First-principles data

Dy3GaO6 (Cmc21)
functional: r2SCAN
remark: signs depend on the cell's orientation
piezoelectric stress coefficient (e15): 0.34 C/m²
piezoelectric stress coefficient (e24): 0.22 C/m²
piezoelectric stress coefficient (e31): -0.03 C/m²
piezoelectric stress coefficient (e32): -0.18 C/m²
piezoelectric stress coefficient (e33): 0.25 C/m²

Ta5Mo3AsSe15 (Cm)
functional: r²SCAN+rVV10
bulk modulus: 48 GPa